PbZn7S7Se (space group P3m1, No. 156)
functional: B3PW91
onset energy of strong light absorption (abs. coeff. 10/μm): 3.412 eV
optical reflectivity at a wavelength of 589 nm: 19.76 %
n at 589 nm: 2.600
imaginary part of the refractive index at 589 nm: 0.021
n at 193 nm: 2.709
imaginary part of the refractive index at 193 nm: 1.249

MgAu2F8 (space group P21/c), at 300 K
functional: DFT-r2SCAN
κL,a: 2.4 W/(m K)
lattice thermal conductivity along [010]: 0.88 W/(m K)
lattice thermal conductivity along [001]: 1.8 W/(m K)

Sr2UMgO6 (space group Fm-3m)
functional: DFT-HSE06
calculated band gap: 4.16 eV

GeSi3C3Sn (space group Cm, No. 8), +1% (010) biaxial strain
functional: HSE12s
calculated minimum direct band gap: 0.713 eV

LuNiSi2 (space group Cmcm, No. 63)
functional: DFT-r2SCAN
Lu 5d orbital occupancy per atom: 2.4
occupied Lu 5d band centre relative to EF: -3.34 eV
Lu 4f orbital occupancy per atom: 14
occupied Lu 4f band centre relative to EF: -4.94 eV
Ni 3d orbital occupancy per atom: 8.9
occupied Ni 3d band centre relative to EF: -2.81 eV

Hf2AgCu (space group P4mm, No. 99)
functional: MACE-MPA-0 (machine-learned potential)
stiffness matrix element C44: 68.79 GPa
Poisson's ratio (Hill): 0.308
isotropic aggregate VP: 4.083 km s⁻¹
shear sound speed (polycrystalline): 2.149 km s⁻¹
Debye temperature from elastic wave velocities: 272.3 K

Al35IrN36 (space group P3m1)
functional: DFT-r2SCAN
compression modulus: 209 GPa

In2Al2N3As (space group Cmm2, No. 35), under 1.5 GPa
functional: PET-OMat-S (machine-learned potential)
lowest zone-centre optic mode frequency (negative when imaginary): 82.31 cm-1

Rb3InSb2 (space group Ibam, No. 72)
functional: DFT-r2SCAN
r²SCAN energy gap without spin-orbit interaction: 1.00 eV

FrPtSb (space group P2_1/c, No. 14), Mössbauer signal from 121Sb nuclei
functional: r²SCAN+rVV10
chemical isomer shift of antimony with respect to InSb: 0.47 mm/s
signed quadrupole coupling constant (QCC) of Sb: 6.57 mm/s
principal component of the electric field gradient at the antimony site: -15.0 ×10²¹ V/m²
Sb-site field-gradient asymmetry parameter: 0.40

ordered Sr0.8Ca0.2F2 (space group I4/m, No. 87)
functional: DFT-r2SCAN
modulus of elasticity in shear: 36.2 GPa
elastic modulus: 93.8 GPa
ν: 0.30
calculated density: 4.12 g/cm³
bulk modulus of elasticity: 76.8 GPa
universal anisotropy: 0.10

Pu3Al (space group Pm-3m, No. 221)
functional: DFT-r2SCAN
ε2^inter(3 eV): 13
ε2^inter(5 eV): 7.5

Rb4Pu3ZrS8 (space group R-3m, No. 166)
functional: r²SCAN+rVV10
plutonium site moment: 4.86 Bohr magnetons
zirconium site moment: 0.19 Bohr magnetons

RuPtPdCu (space group F-43m, No. 216)
functional: DFT-PBEsol
remark: without LO-TO splitting
highest optical phonon frequency at Γ: 186 cm-1

ScPSe3S (space group P-1), N on S's site, in the growth that favours it most
functional: r²SCAN+rVV10 with HSE06 band edges
remark: further charges may be stable
formation energy for EF in the middle of the band gap: 1.67 eV

Co2Ni2GePb (space group P4mm, No. 99)
functional: AM05
remark: doubtful: it includes the strain energy of another functional's geometry
E_f: 0.25 eV atom⁻¹

CsGaNpBr6 (space group P312, No. 149)
functional: r²SCAN+rVV10 shifted to the HSE06 gap
calculated excess of the optical onset over the energy gap: 0.06 eV
direct absorption onset at α = 10 μm⁻¹: 2.08 eV
ideal PCE at 0.5 μm absorber thickness (direct transitions only): 12.2 %

AgAuSc2O4 (space group Pbcm, No. 57)
functional: r²SCAN+rVV10
modulus of elasticity in shear: 43 GPa
elastic modulus: 116 GPa

BaCa2La (space group R3m)
functional: DFT-r2SCAN
ε2^inter(0.5 eV): 59
ε2^inter(0.75 eV): 32
ε2^inter(1 eV): 31
ε2^inter(1.25 eV): 24
ε2^inter(1.5 eV): 20
ε2^inter(2 eV): 14

ScAlTeO6 (space group P-31c, No. 163)
functional: DFT-r2SCAN
mn* parallel to the (001) plane: 1.3 m₀
effective mass of electrons along the crystallographic c axis: 1.2 m₀

BaCaMgP2 (space group Cmc21)
functional: DFT-HSE06
calculated smallest valence-to-conduction band separation at the same k-point: 1.59 eV
calculated electronic band gap Eg with SOC included: 1.38 eV

AlSn3Sb3 (space group P3m1, No. 156)
functional: r²SCAN+rVV10
calculated density: 5.98 g/cm³
formation energy ΔEcp relative to the most competing phases: 67 meV atom⁻¹
cohesive energy of the solid: 3.23 eV atom⁻¹
D(EF): 0.22 per eV per atom

AuInS2 (space group Ibam)
functional: r²SCAN+rVV10
magnitude of the S quadrupole coupling constant: 5.82 MHz
position of the highest-frequency peak in the sulfur NQR spectrum: 2.92 MHz

Li3Ba2HgSb4 (space group P-4m2, No. 115)
functional: r²SCAN+rVV10
ε2^inter(3 eV): 14
ε2^inter(5 eV): 7.1

monolayer phosphorene on Nb(110)
functional: r²SCAN+rVV10
remark: the sheet didn't stay whole
Wad (unrelaxed): 5.085 J m-2
interlayer distance: 1.761 Å
WF of the contact: 4.738 eV
change in E_vac after adding the 2D layer: -0.892 eV

C17H8Br2O3 (space group C2/c, No. 15)
functional: r²SCAN+rVV10
electron effective mass me* at 8° from c: 4.5 m₀
electron effective mass me* along the b direction: 7.7 m₀
me* (8° from a*): 11 m₀

Ba2PtNiO6 (space group Fm-3m, No. 225)
functional: DFT-PBEsol
E_f: -1.50 eV atom⁻¹

C20H14Co (space group P-1, No. 2)
functional: r²SCAN+rVV10 shifted to the HSE06 gap
long-wavelength limit of the optical refractive index n∞: 1.94
clamped-ion dielectric permittivity ε(∞): 3.77
n at 589 nm: 1.87
long-wavelength birefringence: 0.372
Δn at 589 nm: 0.464
direct absorption onset at α = 1 μm⁻¹: 1.83 eV

In2Te (space group C2/m, No. 12)
functional: PET-OMat-S (machine-learned potential)
remark: doubtful
lowest zone-centre optic mode frequency (negative when imaginary): 20.51 cm-1

TaNb2MoS8 (space group P-6m2, No. 187), +4.5% [1-100] uniaxial strain, lateral dimensions fixed
functional: vdW-DF-cx
average DOS within approximately ±0.4 eV of the Fermi level: 0.547 states/eV per atom

AuInGeS3 (space group Cmcm), holes
functional: r²SCAN + SOC
remark: The undoped crystal's own electrons and holes change the coefficient by 10 μV/K or more up to 10¹⁸ per cm³ at 900 K, and the second set's often at heavier doping and lower temperature too. Those values hang on the gap, and on giving electrons and holes the same relaxation time. r2SCAN usually makes a gap too narrow. HSE06 gives these bands a gap of 1.23 eV
Seebeck coefficient at 600 K and a carrier concentration of 1e+18 cm⁻³: 558 μV/K
Seebeck coefficient at 600 K and a carrier concentration of 1e+19 cm⁻³: 360 μV/K
Seebeck coefficient at 600 K and a carrier concentration of 1e+20 cm⁻³: 170 μV/K

geikielite (MgTiO3), point defect Pm(Mg), under the most favorable growth conditions for the defect
functional: r²SCAN with HSE06 band edges
remark: further charges may be stable
charge-state +1 formation energy (EF at the VB maximum): -2.87 eV
charge-state 0 formation energy (EF at the VB maximum): 1.34 eV